## HgRuMo in I4mm
optB88-vdW results
unit cell volume (6 atoms): 104.4 Å³

## ZnTeI in C2/m
r2SCAN+rVV10 results
unit cell volume (12 atoms): 397.6 Å³

## SnBiSbS4 in I-4m2
PBE results
unit cell volume (Z = 2): 361.8 Å³

## Fe2GdGe2 in I4/mmm
r2SCAN results
unit cell volume: 168.9 Å³
number of atoms in the cell: 10
volume per atom: 16.89 Å³